Computed values

orthorhombic CuTe(001) on a tetragonal Cr5B3(112) substrate | r2SCAN+rVV10 | work of separation: 2.36 J m⁻² | shortest film–substrate distance: 2.52 Å | work function difference (film minus the substrate): -0.560 eV
cubic Ag(111) on a trigonal HfS2(0001) substrate | r2SCAN+rVV10 (remark: this method failed a lab check: work of separation) | work of separation: 0.68 J m⁻²
cubic ScAl3(111) on a monoclinic MoO2(010) substrate | r2SCAN+rVV10 | work of separation: 2.65 J m⁻² | shortest film–substrate distance: 1.88 Å | work function difference (film minus the substrate): -1.69 eV
HfO2(010) (Pbca) on a trigonal BaSb2O6(10-11) substrate | r2SCAN+rVV10 | work of separation: 1.99 J m⁻² | shortest film–substrate distance: 1.96 Å